DFT results

Compound & Space group & Functional & Result \\
\hline
LuGa$_{3}$O$_{6}$ & I4$_{1}$/acd & r2SCAN meta-GGA & calculated E$_{g}$^dir 3.07 eV \\
C3H6ClN3O4 & Cmc21 & GW (G0W0@r2SCAN) & calculated E$_{g}$^dir 6.22 eV; Z$_{VBM}$ 0.80; QP weight at the CBM 0.80 \\
BaHTe & R3m & HSE06 hybrid DFT & calculated E$_{g}$^dir 3.07 eV; calculated band-gap energy (incl. SOC) 2.63 eV; calculated lowest direct energy gap with spin–orbit effects 2.89 eV \\
YMoO$_{3}$ & Pnma & HSE06 hybrid DFT & calculated E$_{g}$^dir 2.67 eV; calculated band-gap energy (incl. SOC) 2.67 eV \\
TlNb(AsO$_{4}$)$_{2}$ & P$\bar{3}$m1 & HSE06 hybrid DFT & calculated E$_{g}$^dir 4.14 eV; calculated band-gap energy (incl. SOC) 3.84 eV; calculated lowest direct energy gap with spin–orbit effects 4.13 eV \\
CmTe$_{2}$O$_{5}$Br & I4/mmm & HSE06 hybrid DFT & calculated E$_{g}$^dir 3.65 eV; calculated band-gap energy (incl. SOC) 3.42 eV \\
K2PtTe2 & Immm & HSE06 hybrid DFT & calculated E$_{g}$^dir 2.20 eV; calculated band-gap energy (incl. SOC) 1.40 eV \\
Na3Br2Cl & Immm & HSE06 hybrid DFT & calculated E$_{g}$^dir 5.66 eV; calculated band-gap energy (incl. SOC) 5.54 eV; calculated lowest direct energy gap with spin–orbit effects 5.54 eV \\